With r2SCAN+rVV10, we obtain for kaolinite (Al₂Si₂O₉H₄) a bulk modulus B_0 of 69 GPa. Experiment gives Al2Si2O9H4 (P1) a bulk modulus of 47.9 GPa (kaolinite).
With DFT-r2SCAN, we obtain for Li2GeS3 (Cmc21) a bulk modulus B_0 of 37 GPa.
With MACE-MPA-0 (machine-learned potential), we obtain for La₄PTe₂Se (P2/m) a bulk modulus B_0 of 58 GPa.
With MACE-MPA-0 (machine-learned potential), we obtain for La2OTe2 (Ibam) a bulk modulus B_0 of 56 GPa.
With r2SCAN+rVV10, we obtain for HfZr2Se6 (P-3m1) a bulk modulus B_0 of 35 GPa.
With r2SCAN+U, we obtain for Sr3ZnCoO6 (C2/c) a bulk modulus B_0 of 126 GPa.
Calculations on MgNbZn6 (P4/mmm) with DFT-r2SCAN yield a bulk modulus B_0 of 96 GPa.
With DFT-r2SCAN, we obtain for Nb5Mo4Mn (P4/mmm) a bulk modulus B_0 of 191 GPa.
Calculations on cubic VSrO₃ (Pm3̄m) with r2SCAN+U yield a bulk modulus B_0 of 193 GPa.
Calculations on Heusler InAu₂Sc with DFT-r2SCAN yield a bulk modulus B_0 of 117 GPa.
With DFT-r2SCAN, we obtain for Mg2PdCuGa4 (Amm2) a bulk modulus B_0 of 91 GPa.
With DFT-r2SCAN, we obtain for IrCoNb₂Si₂ (P4̄m2) (1/1 SL) a bulk modulus B_0 of 212 GPa.
Calculations on Ba4Hf3O10 (I4/mmm) with DFT-r2SCAN yield a bulk modulus B_0 of 143 GPa.
Calculations on HgCdTe₂ (P3m1) (2/2 SL) with DFT-r2SCAN yield a bulk modulus B_0 of 40 GPa.
With DFT-r2SCAN, we obtain for ZrZnGa22As24 (I-4m2) a bulk modulus B_0 of 71 GPa.
Calculations on Ru₂Mo (P6₃/mmc) with DFT-r2SCAN yield a bulk modulus B_0 of 308 GPa.
With DFT-r2SCAN, we obtain for BaPtSi3 (I4mm) a bulk modulus B_0 of 96 GPa.
With DFT-r2SCAN, we obtain for niobium iron antimonide half-Heusler a bulk modulus B_0 of 179 GPa.
Calculations on Be₂ZnCd₃S₆ (I4̄2d) with r2SCAN+rVV10 yield a bulk modulus B_0 of 76 GPa.
With r2SCAN+rVV10, we obtain for C₄H₈Br₂CuN₂O₄ (C2/c) a bulk modulus B_0 of 22 GPa.
With DFT-r2SCAN, we obtain for Ni₂NaO₃ (P3̄m1) a bulk modulus B_0 of 155 GPa.
With DFT-r2SCAN, we obtain for SnNiLu (Pnma) a bulk modulus B_0 of 105 GPa.
With DFT-r2SCAN, we obtain for AuCuMg₄La₂ (Amm2) a bulk modulus B_0 of 52 GPa.
Calculations on BaGa₂O₄ (barium gallate) (Ama2) with MACE-MPA-0 (machine-learned potential) yield a bulk modulus B_0 of 72 GPa.
Calculations on SnIn₂ZnO₆ (R3) with DFT-r2SCAN yield a bulk modulus B_0 of 166 GPa.
With r2SCAN+U+rVV10, we obtain for VZnCuO₄ (I2₁2₁2₁) a bulk modulus B_0 of 123 GPa.
Calculations on Ba₃GeO₅ (P4̄3m) with DFT-HSE06 yield a bulk modulus B_0 of 77 GPa.
Calculations on LaCu2Pt3 (Cmmm) with MACE-MPA-0 (machine-learned potential) yield a bulk modulus B_0 of 146 GPa.
Calculations on Cu₃YO₄ (Pm3̄n) with DFT-r2SCAN yield a bulk modulus B_0 of 178 GPa.
Calculations on Nb₄AlTe₈ (R3m) with r2SCAN+rVV10 yield a bulk modulus B_0 of 62 GPa.
Calculations on TiKTe₂ (R3m) (at the lattice parameters of KZrTe₂) with DFT-PBEsol yield a bulk modulus B_0 of 27 GPa.
Calculations on AgRbC₂ (P4/mmm) with SOGGA11 (remark: doubtful: it relaxed to a cell whose proportions differ from the given one's by over 8%) yield a bulk modulus B_0 of 19 GPa.